| formula | symmetry | functional | remark | result |
|---|---|---|---|---|
| hexagonal B8ScV3 | P6/mmm | r²SCAN+D3(BJ) | - | volume of the conventional unit cell 97.54 Å³; number of atoms in the cell 12; volume per atom 8.128 Å³ |
| orthorhombic SSeSn2 | Pmc21 | r²SCAN+rVV10 | - | unit cell volume 207.6 Å³; number of atoms in the cell 8; volume per atom 25.95 Å³ |
| L21 CrGeRu2 | - | r2SCAN | - | unit-cell volume 212.2 Å³; number of formula units Z 4; volume per atom 13.26 Å³ |
| tetragonal Ca2IrO4 | I4/mmm | PBEsol | - | unit cell volume (14 atoms) 175.6 Å³; volume per atom 12.54 Å³ |
| BaIrGa2 | R-3m | PET-OMat-S (machine-learned potential) | - | cell volume V (hexagonal axes) 290.1 Å³; number of atoms in the cell 12 |
| tetragonal As2Ru2Sc | I4/mmm | OFR2 | - | unit cell volume 165.7 Å³; number of atoms in the cell 10; volume per atom 16.57 Å³ |
| FeIr3 | Pm-3m | r²SCAN+rVV10 | not the ground state | unit-cell volume 54.82 Å³; number of atoms in the cell 4 |
| LaOS | Cmce | r²SCAN+rVV10 | - | cell volume V (24 atoms) 463.7 Å³ |
| cubic AlHfIrMg | F-43m | vdW-DF3-opt1 | - | volume of the conventional unit cell 259.8 Å³; number of formula units Z 4 |
| trigonal Ca3Nb2O9Sn | P-3m1 | SevenNet-l3i5 (machine-learned potential) | - | volume of the conventional unit cell (Z = 1) 227.1 Å³ |
| alpha-titanium | - | PW91 | - | volume of the conventional unit cell 34.59 Å³; number of atoms in the cell 2 |
| rock-salt magnesium telluride | - | r2SCAN | - | cell volume 210.0 Å³; number of formula units Z 4 |
| rhombohedral AsB4In3N6 | R3m | PET-MAD-S 1.6 (machine-learned potential) | - | cell volume V (hexagonal axes, 42 atoms) 465.8 Å³ |
| tetragonal In3MgSn4 | P4/mmm | r2SCAN | - | cell volume V (8 atoms) 208.2 Å³ |
| tetragonal zinc telluride | P42/mnm | r2SCAN | - | volume of the unit cell (8 atoms) 240.7 Å³ |
| tetragonal AuCo2La5 | I4/mcm | r2SCAN | - | cell volume V 856.0 Å³; number of atoms in the cell 32 |